First-principles data

BeZnGa$_2$As$_2$Te$_2$ in P222$_1$, no. 17 was studied in r2SCAN, where its unit-cell volume (32 atoms) equals 773.8 Å³.
Within HSE06, WTaRuNi in Pmmm, no. 47 is found to have a unit-cell volume (Z = 1) of 57.00 Å³.
Within r2SCAN, Ta2Ni3Al in P63/mmc is found to have a unit-cell volume of 158.4 Å³ and a number of atoms in the cell of 12.
Within HSE06, Li$_3$As in P6$_3$/mmc, no. 194 is found to have a unit-cell volume (Z = 2) of 126.4 Å³ and a volume per atom of 15.80 Å³.
Within r2SCAN+rVV10, TlBa$_3$I$_2$ in Immm, no. 71 is found to have a unit-cell volume of 530.0 Å³, a number of atoms in the cell of 12 and a volume per atom of 44.17 Å³.
Zr2GaN in R-3m was studied in HSE06, where its unit-cell volume (hexagonal axes, 12 atoms) equals 191.3 Å³.
HfOCl2 in P21/m was studied in r2SCAN+rVV10, where its unit-cell volume equals 150.7 Å³ and its number of atoms in the cell equals 8.
Within r2SCAN, Mg2ZrZn in Pmma is found to have a unit-cell volume (8 atoms) of 159.3 Å³.
Within r2SCAN, Ba2SnPbO6 in P4/mmm is found to have a unit-cell volume (10 atoms) of 150.0 Å³ and a volume per atom of 15.00 Å³.
AgInCuSn in Pmn2$_1$, no. 31 was studied in SevenNet-l3i5 (machine-learned potential), where its unit-cell volume equals 168.1 Å³ and its number of formula units Z equals 2.
Ta$_2$TiVFe$_2$ in C2/m, no. 12 was studied in r2SCAN+rVV10, where its unit-cell volume (12 atoms) equals 167.9 Å³.
Cs2CdPbI6 in Fm-3m was studied in PBEsol+D3, where its unit-cell volume (Z = 4) equals 1744 Å³.
Within PBEsol, Ti$_4$In$_2$Sn$_5$Ge in Cm, no. 8 is found to have a unit-cell volume of 474.2 Å³, a number of formula units Z of 2 and a volume per atom of 19.76 Å³.
Within PET-MAD-S 1.6 (machine-learned potential), Ta$_3$Nb$_2$Ru$_5$ in P4/mmm, no. 123 (remark: doubtful: it relaxed to a cell whose proportions differ from the given one's by over 8%) is found to have a unit-cell volume of 157.7 Å³ and a number of formula units Z of 1.
Within PET-OMAD-S (machine-learned potential), CuAgZnIn in F$\bar{4}$3m, no. 216 is found to have a unit-cell volume of 253.9 Å³ and a number of formula units Z of 4.
Within r2SCAN+D3(BJ), Hf$_2$SnS$_4$Te$_2$ in P3m1, no. 156 is found to have a unit-cell volume of 228.1 Å³, a number of formula units Z of 1 and a volume per atom of 25.34 Å³.
Within r2SCAN, CaPdIn$_5$ in P4/mmm, no. 123 is found to have a unit-cell volume (7 atoms) of 166.4 Å³.
Within r2SCAN+rVV10, Si$_6$Se in Pmma, no. 51 is found to have a unit-cell volume of 593.3 Å³, a number of atoms in the cell of 28 and a volume per atom of 21.19 Å³.
Within MACE-MPA-0 (machine-learned potential), HfTi$_3$NbN$_5$ in Imm2, no. 44 is found to have a unit-cell volume of 206.8 Å³, a number of formula units Z of 2 and a volume per atom of 10.34 Å³.
Within HSE06, Hg$_2$HfF$_6$ in C2/m, no. 12 is found to have a unit-cell volume (18 atoms) of 339.1 Å³.
AgAu$_4$Zn$_{15}$ in P4/mmm, no. 123 was studied in r2SCAN, where its unit-cell volume (Z = 1) equals 296.2 Å³.
Within r2SCAN+rVV10, Li$_3$Mn$_2$BeP$_3$ in Cm, no. 8 is found to have a unit-cell volume of 281.5 Å³, a number of formula units Z of 2 and a volume per atom of 15.64 Å³.
Within r2SCAN, CrSi3 in Pmma is found to have a unit-cell volume (80 atoms) of 1126 Å³.
IrCu$_3$ in C2/m, no. 12 was studied in PBEsol, where its unit-cell volume (8 atoms) equals 98.15 Å³.